{"formula": "LiNbO3-type zinc tin trioxide", "sg": "No. 161", "xc": "r²SCAN", "remark": "signs depend on the cell's orientation", "ions' part of the Pockels coefficient (r13) [pm/V]": -1.88, "ions' part of the Pockels coefficient (r33) [pm/V]": -1.16, "ions' part of the Pockels coefficient (r51) [pm/V]": -0.55, "ions' part of the Pockels coefficient (r22) [pm/V]": 0.33}
{"formula": "triclinic Mg₂ScMoO₆", "sg": "No. 1", "xc": "r²SCAN+U", "largest spin moment within a sphere [μB]": 0.50}
{"formula": "orthorhombic Pd₃InO₆", "sg": "No. 65", "xc": "r²SCAN", "interband ε2 (3 eV)": 9.3, "interband ε2 (5 eV)": 6.1}
{"formula": "monoclinic WMo", "sg": "No. 8", "xc": "r²SCAN", "mean Bader basin volume (W) [Å³]": 16.4, "mean Bader basin volume (Mo) [Å³]": 15.1}
{"formula": "monoclinic KCOF₃ (potassium trifluoromethanolate)", "sg": "No. 14", "xc": "r²SCAN", "field gradient Vzz (K) [×10²¹ V/m²]": -1.32, "field gradient's asymmetry (K)": 0.20, "quadrupole coupling size (K) [MHz]": 1.93, "highest NQR line (K) [MHz]": 0.970, "field gradient Vzz (C) [×10²¹ V/m²]": -2.94, "field gradient's asymmetry (C)": 0.06}
{"formula": "tetragonal Co₅Al₄Si", "sg": "No. 123", "xc": "r²SCAN", "mean phonon frequency (Co) [cm-1]": 226, "mean phonon frequency (Al) [cm-1]": 335, "mean phonon frequency (Si) [cm-1]": 319}
{"formula": "orthorhombic Y₂Pd₃Ga₄", "sg": "No. 64", "xc": "r²SCAN", "density [g/cm³]": 7.95, "energy above competing phases [meV/atom]": 51, "cohesive energy [eV/atom]": 4.35, "states at Fermi level [per eV per atom]": 0.48}
{"formula": "tetragonal IrCu₄Zn₄", "sg": "No. 139", "xc": "r²SCAN", "permittivity at 633 nm (ε1)": -11, "permittivity at 633 nm (ε2)": 23}
{"formula": "orthorhombic AgGaTeSe", "sg": "No. 24", "case": "electron carriers", "xc": "r²SCAN + spin-orbit coupling", "remark": "The undoped crystal's own electrons and holes change the coefficient by 10 μV/K or more up to 10¹⁸ per cm³ at 900 K, and the second set's often at heavier doping and lower temperature too. Those values hang on the gap, and on giving electrons and holes the same relaxation time. r2SCAN usually makes a gap too narrow. HSE06 gives these bands a gap of 1.18 eV", "highest power factor over relaxation time (with a coefficient of at least 100 microvolt per K, 900 K) [×10¹⁰ W/(m K² s)]": 5.8}
{"formula": "Sc3Ag3Te2Se4", "sg": "C2/m", "case": "+1.12% shear strain between [001] and [010]", "xc": "GGA-PBEsol", "energy relative to the unstrained cell [meV/atom]": 0.169, "shear stress [GPa]": 0.217}
{"formula": "melt-quenched amorphous C₄₃Si₃₆H₂₁ (ρ = 2.476 g/cm³)", "xc": "r²SCAN+rVV10", "remark": "a learned potential made the glass", "mean Born charge (C) [e]": -2.07, "mean Born charge (H) [e]": -0.13, "mean Born charge (Si) [e]": 2.56}
{"formula": "tetragonal RbNa₂AsO₄", "sg": "No. 121", "xc": "r²SCAN", "nearest neighbours (As–O) [Å]": 1.70, "nearest neighbours (Na–O) [Å]": 2.32, "nearest neighbours (Rb–O) [Å]": 2.87}